Calculated properties

When C<sub>14</sub>H<sub>15</sub>NO (space group P-1) is calculated with r2SCAN+rVV10, the principal component of the electric field gradient at the oxygen site is 14.2 ×10²¹ V/m², the η<sub>Q</sub>(O) is 0.16, the O NQCC (absolute value) is 8.76 MHz, the highest NQR transition frequency for O is 2.62 MHz, the principal component of the electric field gradient at the nitrogen site is -11.9 ×10²¹ V/m² and the η<sub>Q</sub>(N) is 0.10.
We ran r2SCAN on IrTiBa<sub>2</sub>O<sub>6</sub> (space group Fm-3m) and found that its Drude plasma energy ħΩ_p is 2.18 eV, its RMS Fermi velocity is 2.78 ×10⁵ m/s, its electrical resistivity times electron MFP is 30.1 ×10⁻¹⁶ Ω m² and its spin polarisation of the current is -100 %.
When the (010) surface of Mg2TaN3 (space group C2/m) (4.6 Å film) is calculated with LDA, the work function Φ is 4.8 eV.
We ran PBEsol on Sn<sub>2</sub>CaKO<sub>6</sub> (space group Cmmm) (using the KCaNb<sub>2</sub>O<sub>6</sub> cell parameters) and found that its DOS within ~0.2 eV of E<sub>F</sub> is 0.702 states/eV per atom.
When MgSe<sub>2</sub> (space group P6<sub>3</sub>/mmc) is calculated with r2SCAN+rVV10, the calculated bandgap energy is 0.2 eV.
When the Cu<sub>2</sub>K<sub>3</sub>F<sub>7</sub>(101) surface (space group I4/mmm) (terminated by half a plane of F, with CuF, F and K beneath) is calculated with r2SCAN, the work function Φ is 5.4 eV.
We ran r2SCAN with HSE06 band edges on Ni3Si on GaP(001) (remark: this method failed its lab check) and found that its n-type SBH is 1.12 eV and its p-type SBH is 1.11 eV.
When Nb<sub>2</sub>K<sub>4</sub>Si<sub>8</sub>O<sub>23</sub> (space group P-1) is calculated with r2SCAN, the dimensionless Fröhlich coupling strength for electrons is 22.9, the hole Fröhlich coupling constant is 18.3 and the mean energy of the longitudinal polar phonons is 54 meV.
We ran r2SCAN on WFeN<sub>2</sub> (space group P6<sub>3</sub>/mmc) and found that its net magnetic moment μ is 0.0 Bohr magnetons per atom.
When NiNa<sub>6</sub>F<sub>8</sub> (space group Fm-3m) is calculated with r2SCAN+U, the effective density of states in the valence band at 300 K is 4.7e+21 cm^-3, the E(VB) − E(VB−1) in the spin channel of the valence-band maximum is 0.00 eV and the energy separation between the spin-up and spin-down valence-band maxima is 0.01 eV.
We ran r2SCAN+rVV10 with HSE06 band edges on R-3m LaCuO2(01-12) on P4/nmm BaZrN2(001) and found that its valence band discontinuity ΔE<sub>v</sub> (positive if higher in LaCuO<sub>2</sub>) is -1.71 eV and its conduction band discontinuity ΔE<sub>c</sub> (positive if higher in LaCuO<sub>2</sub>) is 0.124 eV.
When Zr3C2N (space group C2/c) is calculated with r2SCAN, the ε″ (interband, 3 eV) is 8.7 and the ε″ (interband, 5 eV) is 11.